ScTi3Ag4 [I4mm] by rev-vdW-DF2 -> computed bandgap energy 0.00 eV
cubic Zr2Lu2O7 [Fd-3m], at the lattice parameters of La2Zr2O7 by DFT-PBEsol -> computed bandgap energy 2.46 eV
monoclinic Pu2ScCaO8 [P2] by r2SCAN+U -> computed bandgap energy 0.75 eV
cubic BiIrS [P213] by evGW0@PBEsol -> computed bandgap energy 1.38 eV
orthorhombic Zn4BeS4Se [Imm2] by DFT-PBEsol -> computed bandgap energy 2.12 eV
monoclinic NaSbP2S6 [P21] by DD-r2SCANH with spin-orbit coupling -> computed bandgap energy 3.39 eV
monoclinic Zn4Mg2S4TeSe [Cm] by DFT-HSE06 -> computed bandgap energy 2.04 eV
monoclinic Pd8Mo2V [C2/m] by DFT-r2SCAN -> computed bandgap energy 0.00 eV
wurtz-stannite HgAg2GeS4 [Pmn21] by r2SCAN+rVV10 -> computed bandgap energy 0.63 eV
orthorhombic MoRbSbO6 [Ima2] by DFT-HSE06 -> computed bandgap energy 4.00 eV
trigonal Ge3Sn3S4Se2 [P3m1] by DFT-PBEsol -> computed bandgap energy 0.00 eV
orthorhombic PbSrPBr [Pmm2] by DFT-HSE06 -> computed bandgap energy 0.80 eV
rhombohedral TaMn3Li4S8 [R-3m] by DFT-r2SCAN -> computed bandgap energy 0.00 eV
monoclinic Al3GaIn3N7 [Cm] by HSE12s -> computed bandgap energy 2.26 eV
trigonal ZnMg5Ba3Sb6 [P31m] by DFT-HSE06 -> computed bandgap energy 1.26 eV
Ba3CaTe4 [P4/mmm] by LDA (VWN) -> computed bandgap energy 1.44 eV